With DFT-r2SCAN, we obtain for NiAgCu₂ [I4/mmm] a unit cell volume (8 atoms) of 100.7 Å³.

Calculations on Zr4CuC2 [P63/mmc] with DFT-r2SCAN yield a cell volume V (14 atoms) of 231.6 Å³ and a volume per atom of 16.54 Å³.

With DFT-HSE06, we obtain for CaGaAsO [P6₃mc] a unit cell volume of 152.2 Å³ and a number of formula units Z of 2.

Calculations on K3BiS4 [Cmc21] with PBE+D3 (remark: doubtful) yield a unit-cell volume (32 atoms) of 939.3 Å³ and a volume per atom of 29.35 Å³.

With r2SCAN+U, we obtain for Ni2CrSnO6 [R3] a unit cell volume (hexagonal axes, 30 atoms) of 307.2 Å³.

Calculations on Fe₄CoIr₅ [Pmmm] with DFT-r2SCAN yield a unit cell volume of 132.4 Å³ and a number of formula units Z of 1.

Calculations on Rh₅Sn [R32] with rSCAN yield a unit-cell volume (hexagonal axes, 18 atoms) of 264.6 Å³.

With DFT-PBE, we obtain for PdNiSi₂ [Pmn2₁] a unit cell volume of 109.7 Å³ and a number of atoms in the cell of 8.

With GFN1-xTB (tight binding), we obtain for fcc iridium [Fm3̄m] a unit cell volume of 60.95 Å³ and a number of atoms in the cell of 4.

Calculations on Rb₂LuScS₄ [P2/m] with DFT-PBEsol yield a unit-cell volume of 195.1 Å³ and a number of atoms in the cell of 8.

Calculations on Pd₅Ag₃ [Fmmm] with MACE-MPA-0 (machine-learned potential) yield a unit cell volume (Z = 4) of 523.3 Å³ and a volume per atom of 16.35 Å³.

With DFT-PBEsol, we obtain for anti-Ruddlesden-Popper Sr4Sb2O [I4/mmm] a unit-cell volume of 414.8 Å³ and a number of formula units Z of 2.

Calculations on Mg₄SnGeSi₂O₁₂ [P1] with DFT-PBEsol yield a unit-cell volume (20 atoms) of 238.2 Å³.

Calculations on cubic potassium hexabromoiridate(IV) with DFT-PBEsol yield a conventional cell volume of 1048 Å³ and a number of formula units Z of 4.

Calculations on Sn₃Si₅ [R3m] with DFT-HSE06 yield a unit-cell volume (hexagonal axes, 24 atoms) of 606.5 Å³.

Calculations on Si4CGe3 [P-4m2] with DFT-r2SCAN yield a unit-cell volume of 144.8 Å³ and a number of atoms in the cell of 8.